{"formula": "Ti2Mo2AgCu3 intermetallic", "sg": "#99", "xc": "DFT-LDA", "N(E) within ~0.2 eV of EF [states/eV per atom]": 1.063}
{"formula": "TiRh2In intermetallic", "sg": "#225", "xc": "GGA-PBEsol", "N(E) within ~0.2 eV of EF [states/eV per atom]": 0.928, "average electron speed at the Fermi level [10⁵ m/s]": 2.478}
{"formula": "VCo3Ga2", "sg": "P4/mmm", "xc": "GGA-PBEsol", "N(E) within ~0.2 eV of EF [states/eV per atom]": 0.731}
{"formula": "zirconium indium carbide (Zr2InC)", "sg": "#166", "xc": "HSE", "N(E) within ~0.2 eV of EF [states/eV per atom]": 0.239, "average electron speed at the Fermi level [10⁵ m/s]": 6.848}
{"formula": "titanium nickel germanide (TiNiGe)", "sg": "#187", "case": "lattice fixed to that of TiIrGe", "xc": "AM05", "N(E) within ~0.2 eV of EF [states/eV per atom]": 0.745, "average electron speed at the Fermi level [10⁵ m/s]": 2.498}
{"formula": "Zn3Y", "sg": "Pm-3m", "xc": "HSE", "N(E) within ~0.2 eV of EF [states/eV per atom]": 0.661, "average electron speed at the Fermi level [10⁵ m/s]": 5.874}
{"formula": "ZrRuZnIn intermetallic", "sg": "#216", "case": "lattice fixed to that of ZrCoZnIn", "xc": "r2SCAN-L", "N(E) within ~0.2 eV of EF [states/eV per atom]": 0.808, "average electron speed at the Fermi level [10⁵ m/s]": 3.206}
{"formula": "Lu2CS", "sg": "#166", "xc": "r²SCAN", "N(E) within ~0.2 eV of EF [states/eV per atom]": 0.028}
{"formula": "Hf6PtAl2", "sg": "P-62m", "case": "-3% biaxial strain in the (11-20) plane, other dimensions held", "xc": "r²SCAN", "N(E) within ~0.2 eV of EF [states/eV per atom]": 0.709, "E_strained − E_unstrained [meV atom⁻¹]": 35.98, "average in-plane stress (σxx + σyy)/2 (tensile > 0) [GPa]": -10.23}
{"formula": "tungsten vanadium oxide (WVO4)", "sg": "#44", "xc": "optB86b-vdW", "N(E) within ~0.2 eV of EF [states/eV per atom]": 0.424, "spin polarisation in the vicinity of the Fermi level [%]": -24.15, "maximum site-projected spin moment [Bohr magnetons]": 1.576}
{"formula": "ordered Hf1.5Zr0.5CN", "sg": "#187", "xc": "DFT-LDA", "N(E) within ~0.2 eV of EF [states/eV per atom]": 0.241}
{"formula": "MoAg intermetallic", "sg": "#38", "xc": "vdW-DF-C09", "N(E) within ~0.2 eV of EF [states/eV per atom]": 0.660}
{"formula": "RhPt2Al3 intermetallic", "case": "(110) surface slab, thickness of about 8 Å, with substitution of the outermost Al by Ru", "xc": "GGA-PBEsol", "N(E) within ~0.2 eV of EF [states/eV per atom]": 0.958, "spin polarisation in the vicinity of the Fermi level [%]": -11.94, "maximum site-projected spin moment [Bohr magnetons]": 1.301}
{"formula": "Hf7In intermetallic", "sg": "#65", "case": "under 3 GPa pressure", "xc": "GGA-PBEsol", "N(E) within ~0.2 eV of EF [states/eV per atom]": 1.071}
{"formula": "MnCoIrSn intermetallic", "sg": "#47", "xc": "optB88-vdW", "N(E) within ~0.2 eV of EF [states/eV per atom]": 0.695, "average electron speed at the Fermi level [10⁵ m/s]": 2.331, "spin polarisation in the vicinity of the Fermi level [%]": 10.21, "maximum site-projected spin moment [Bohr magnetons]": 3.350}
{"formula": "Pt4Pd3", "sg": "Immm", "xc": "v2-sregTM", "N(E) within ~0.2 eV of EF [states/eV per atom]": 1.907}
{"formula": "ordered Sb0.5P0.5As2Al2", "sg": "#160", "xc": "r²SCAN", "N(E) within ~0.2 eV of EF [states/eV per atom]": 0.307}
{"formula": "NdNiAl2 intermetallic", "sg": "#63", "xc": "GGA-PBEsol", "N(E) within ~0.2 eV of EF [states/eV per atom]": 2.164, "spin polarisation in the vicinity of the Fermi level [%]": 71.66, "maximum site-projected spin moment [Bohr magnetons]": 3.114}
{"formula": "calcium magnesium platinum germanide (Ca2MgPt4Ge3)", "sg": "#115", "case": "-3% (110) biaxial strain, out-of-plane dimension fixed", "xc": "HISS", "N(E) within ~0.2 eV of EF [states/eV per atom]": 0.370}
{"formula": "Pd6SbTe2", "sg": "#107", "case": "+1% (001) biaxial strain, out-of-plane dimension fixed", "xc": "r2SCAN+rVV10", "N(E) within ~0.2 eV of EF [states/eV per atom]": 0.489, "E_strained − E_unstrained [meV atom⁻¹]": 2.202, "average in-plane stress (σxx + σyy)/2 (tensile > 0) [GPa]": 2.061}
{"formula": "ordered Mo0.25W0.75", "sg": "#123", "xc": "GGA-PBEsol", "N(E) within ~0.2 eV of EF [states/eV per atom]": 0.489, "average electron speed at the Fermi level [10⁵ m/s]": 5.648, "ħω_p (directional average) [eV]": 7.396, "bare in-plane plasma frequency ωp,ab [eV]": 7.435, "ħω_p,c [eV]": 7.317, "bulk resistivity × MFP, directional mean [10⁻¹⁶ Ω m²]": 8.276}
{"formula": "strontium copper manganese germanide (SrCuMnGe2)", "sg": "#119", "case": "[001] axis strained by +3%, remaining dimensions unchanged", "xc": "GGA-PBEsol", "N(E) within ~0.2 eV of EF [states/eV per atom]": 0.538, "spin polarisation in the vicinity of the Fermi level [%]": -4.76, "maximum site-projected spin moment [Bohr magnetons]": 3.204, "magnetocrystalline anisotropy per atom (positive favours an easy axis over an easy plane) [meV atom⁻¹]": -0.009, "magnetocrystalline anisotropy constant K (K > 0 for an easy axis) [MJ/m³]": -0.074, "orbital magnetic moment of the most magnetic element [Bohr magnetons]": 0.013}
{"formula": "Ir2Al2Ge", "sg": "P-3m1", "xc": "HSE", "N(E) within ~0.2 eV of EF [states/eV per atom]": 0.304, "Hill shear modulus [GPa]": 84.86, "E_Hill [GPa]": 223.2, "C11 [GPa]": 309.2, "C12 [GPa]": 155.7, "C13 [GPa]": 139.2}
{"formula": "strontium copper platinum germanide (SrCuPtGe2)", "sg": "#119", "xc": "HISS", "N(E) within ~0.2 eV of EF [states/eV per atom]": 0.380}